Computed values

We ran MACE-MPA-0 (machine-learned potential) on hexagonal Cr6 Ge5 Nb1 Sn1 (space group #187) and found that its volume of the unit cell (Z = 1) is 188.6 Å³.

We ran r2SCAN on orthorhombic F6 K1 Li1 Zr1 (space group #71) and found that its cell volume V (Z = 4) is 520.2 Å³ and its volume per atom is 14.45 Å³.

We ran RPBE+D3 on B1 RbF and found that its unit cell volume is 204.0 Å³ and its number of formula units Z is 4.

We ran LDA on orthorhombic B3 Ga1 P2 Sb2 (space group #35) and found that its volume of the unit cell (16 atoms) is 260.0 Å³.